tetragonal Li2Ti3Pd2AuIn3 [I-4m2] by r²SCAN → shear modulus G 54 GPa, Young's modulus 141 GPa
Ni5Te [P-62m] by r²SCAN → shear modulus G 61.5 GPa, Young's modulus 166 GPa, Poisson's ratio 0.35, density ρ 9.78 g/cm³, bulk modulus (K) 181 GPa, Ranganathan–Ostoja-Starzewski anisotropy index 0.14
orthorhombic LiTiO(AsO4) (lithium titanyl arsenate) [Pnma] by r²SCAN → shear modulus G 54 GPa, Young's modulus 138 GPa
orthorhombic Mg5PdAu6 [Immm] by r²SCAN → shear modulus G 24.6 GPa, Young's modulus 68.3 GPa, Poisson's ratio 0.39, density ρ 11.4 g/cm³, bulk modulus (K) 103 GPa, Ranganathan–Ostoja-Starzewski anisotropy index 11
tetragonal IrZn3 [I4/mmm] by r²SCAN → shear modulus G 56.2 GPa, Young's modulus 152 GPa, Poisson's ratio 0.35, density ρ 11.9 g/cm³, bulk modulus (K) 168 GPa, Ranganathan–Ostoja-Starzewski anisotropy index 3.3
orthorhombic YAlGeO5 [Pbam] by r²SCAN → shear modulus G 107 GPa, Young's modulus 273 GPa, Poisson's ratio 0.27, density ρ 5.27 g/cm³, bulk modulus (K) 196 GPa, Ranganathan–Ostoja-Starzewski anisotropy index 0.14
BaLa2Ga6 [P6/mmm] by r²SCAN → shear modulus G 45.9 GPa, Young's modulus 110 GPa, Poisson's ratio 0.20, density ρ 6.06 g/cm³, bulk modulus (K) 60.0 GPa, Ranganathan–Ostoja-Starzewski anisotropy index 0.08
tetragonal Cd4Te2SeS [I-42m] by r²SCAN → shear modulus G 15 GPa, Young's modulus 40 GPa
cubic HfWMn4 [F-43m] by r²SCAN → shear modulus G 89.7 GPa, Young's modulus 213 GPa, Poisson's ratio 0.19, density ρ 11 g/cm³, bulk modulus (K) 115 GPa, Ranganathan–Ostoja-Starzewski anisotropy index 0.02
hexagonal SrPt [P6_3/mmc] by r2SCAN+rVV10 → shear modulus G 27 GPa, Young's modulus 71 GPa
orthorhombic CsP5 [Pmc2_1] by r2SCAN+rVV10 → shear modulus G 16.9 GPa, Young's modulus 41.5 GPa, Poisson's ratio 0.23, density ρ 2.98 g/cm³, bulk modulus (K) 23.2 GPa, Ranganathan–Ostoja-Starzewski anisotropy index 1.8
tetragonal Cr3RhIr4 [I4/mmm] by r²SCAN → shear modulus G 170 GPa, Young's modulus 418 GPa, Poisson's ratio 0.23, density ρ 15.6 g/cm³, bulk modulus (K) 257 GPa, Ranganathan–Ostoja-Starzewski anisotropy index 0.47
LiLa2O2(AsO4) [C2] by r²SCAN → shear modulus G 41 GPa, Young's modulus 109 GPa
cubic Tb4MgIr [F-43m] by r²SCAN → shear modulus G 26.4 GPa, Young's modulus 69.2 GPa, Poisson's ratio 0.31, density ρ 8.73 g/cm³, bulk modulus (K) 60.1 GPa, Ranganathan–Ostoja-Starzewski anisotropy index 0.01
tetragonal CrNi12Ga3 [P4/mmm] by r²SCAN → shear modulus G 96.0 GPa, Young's modulus 249 GPa, Poisson's ratio 0.30, density ρ 9.09 g/cm³, bulk modulus (K) 202 GPa, Ranganathan–Ostoja-Starzewski anisotropy index 0.87
rhombohedral Na2ReBr6 (sodium hexabromorhenate) [R-3] by r2SCAN+rVV10 → shear modulus G 8.7 GPa, Young's modulus 22.0 GPa, Poisson's ratio 0.26, density ρ 4.63 g/cm³, bulk modulus (K) 14.4 GPa, Ranganathan–Ostoja-Starzewski anisotropy index 0.68
tetragonal Zr2NiAl8 [P4/mmm] by r²SCAN → shear modulus G 74.7 GPa, Young's modulus 184 GPa, Poisson's ratio 0.23, density ρ 4.20 g/cm³, bulk modulus (K) 115 GPa, Ranganathan–Ostoja-Starzewski anisotropy index 0.05
monoclinic AgC12N2H8Cl [C2] by r2SCAN+rVV10 → shear modulus G 6.4 GPa, Young's modulus 17.1 GPa, Poisson's ratio 0.34, density ρ 2.15 g/cm³, bulk modulus (K) 16.3 GPa, Ranganathan–Ostoja-Starzewski anisotropy index 2.3
orthorhombic NaLi6La4V8O24 [Pmm2] by r²SCAN → shear modulus G 98 GPa, Young's modulus 247 GPa
hexagonal SrAg6Ga4 [P-6m2] by r²SCAN → shear modulus G 22.6 GPa, Young's modulus 61.7 GPa, Poisson's ratio 0.37, density ρ 8.00 g/cm³, bulk modulus (K) 77.1 GPa, Ranganathan–Ostoja-Starzewski anisotropy index 0.35
tetragonal Cu3FeS4 [I-42m] by r²SCAN → shear modulus G 22 GPa, Young's modulus 61 GPa
cubic Dy4NiGa12 [Im-3m] by r²SCAN → shear modulus G 59.9 GPa, Young's modulus 146 GPa, Poisson's ratio 0.22, density ρ 8.36 g/cm³, bulk modulus (K) 86.9 GPa, Ranganathan–Ostoja-Starzewski anisotropy index 0.00
cubic KWO3 [Pm-3m] by r2SCAN+rVV10 → shear modulus G 140 GPa, Young's modulus 348 GPa
tetragonal ScCu2Zn4 [I4/mmm] by r²SCAN → shear modulus G 53.0 GPa, Young's modulus 137 GPa, Poisson's ratio 0.30, density ρ 7.24 g/cm³, bulk modulus (K) 112 GPa, Ranganathan–Ostoja-Starzewski anisotropy index 0.33